Calculated properties

| Formula | Space group | Functional | Remark | Result |
|---|---|---|---|---|
| TlInAl2Po4 | No. 97 | rMS-RPBEl | - | unit cell volume (Z = 2) 528.8 Å³; volume per atom 33.05 Å³ |
| Cu5SnSb | No. 123 | r2SCAN+SOC | - | unit cell volume 109.4 Å³; number of formula units Z 1 |
| WSe3 | Pm-3m | PBE | - | unit cell volume (4 atoms) 121.0 Å³ |
| Y2Sc2SeS3 | No. 6 | MACE-MPA-0 (machine-learned potential) | - | unit cell volume (8 atoms) 165.5 Å³ |
| MgZnAl4O8 | No. 216 | PBE | - | unit cell volume 545.7 Å³; number of formula units Z 4; volume per atom 9.744 Å³ |
| Ir12FeCo2 | No. 87 | r2SCAN | - | unit cell volume 413.9 Å³; number of atoms in the cell 30; volume per atom 13.80 Å³ |
| ZrSnS4 | No. 115 | PET-MAD-S 1.6 (machine-learned potential) | - | unit cell volume (6 atoms) 132.3 Å³ |
| Al3GaC2O2 | Fmm2 | SCAN+rVV10 | - | unit cell volume 362.2 Å³; number of formula units Z 4; volume per atom 11.32 Å³ |
| Bi2AsS2 | No. 12 | r2SCAN+rVV10 | - | unit cell volume (Z = 4) 514.4 Å³ |
| wurtzite mercury telluride | No. 186 | SCAN | - | unit cell volume 136.3 Å³; number of atoms in the cell 4 |
| Lu2InGaO6 | No. 187 | PBEsol | - | unit cell volume 126.1 Å³; number of formula units Z 1; volume per atom 12.61 Å³ |
| LaYSbBi | No. 160 | PET-MAD-S 1.6 (machine-learned potential) | - | unit cell volume (hexagonal axes, 12 atoms) 400.3 Å³ |
| FeGeSSe | Pmc21 | MACE-MPA-0 (machine-learned potential) | not the ground state | unit cell volume (8 atoms) 157.2 Å³; volume per atom 19.65 Å³ |
| La6YAg5 | No. 65 | r2SCAN | - | unit cell volume (Z = 2) 689.3 Å³ |
| MgHg2N2 | No. 140 | PET-OMat-S (machine-learned potential) | - | unit cell volume (20 atoms) 353.9 Å³ |
| V3Sn | No. 123 | PBEsol | - | unit cell volume 59.31 Å³; number of atoms in the cell 4 |
| Pt3S2Se2Te2 | P3m1 | LDA | doubtful: it relaxed to a cell whose proportions differ from the given one's by over 8% | unit cell volume 177.9 Å³; number of atoms in the cell 9 |
| TaNiCo2 | No. 123 | EAM (force field) | - | unit cell volume (Z = 1) 48.72 Å³; volume per atom 12.18 Å³ |
| wurtzite InSb | P63mc | MS2 | - | unit cell volume (4 atoms) 137.1 Å³ |
| AlSnPO6 | No. 149 | r2SCAN | - | unit cell volume 82.80 Å³; number of formula units Z 1 |
| WMoTiC3 | No. 174 | PBEsol | - | unit cell volume (6 atoms) 61.72 Å³ |
| V2Ni | No. 12 | HSE06 | - | unit cell volume (6 atoms) 71.89 Å³; volume per atom 11.98 Å³ |
| ZrRuN2 | R-3m | PBE | - | unit cell volume (hexagonal axes) 128.1 Å³; number of formula units Z 3; volume per atom 10.68 Å³ |
| Cu2ZnCdGa2S6 | No. 1 | r2SCAN+D3(BJ) | - | unit cell volume 233.7 Å³; number of formula units Z 1 |
| MoW2O9 | No. 164 | PBEsol | - | unit cell volume (Z = 1) 164.9 Å³; volume per atom 13.74 Å³ |
| CoNiAl5 | Cm | MACE-MPA-0 (machine-learned potential) | - | unit cell volume (Z = 2) 193.5 Å³; volume per atom 13.82 Å³ |
| NiFeF6 | No. 14 | r2SCAN+U | - | unit cell volume (Z = 2) 184.3 Å³ |
| Cd2SO | No. 123 | PBE | - | unit cell volume (Z = 1) 69.36 Å³ |
| V3Al | Cmmm | SevenNet-l3i5 (machine-learned potential) | - | unit cell volume 111.8 Å³; number of atoms in the cell 8 |
| CuPt-type GaSb0.5As0.5 | - | MACE-MPA-0 (machine-learned potential) | - | unit cell volume (hexagonal axes, 12 atoms) 321.6 Å³ |
| AgCuS (silver copper sulfide) | No. 63 | PBEsol | - | unit cell volume (Z = 4) 213.0 Å³ |
| InGa2Al2As5 | No. 8 | PBE | - | unit cell volume (20 atoms) 496.0 Å³ |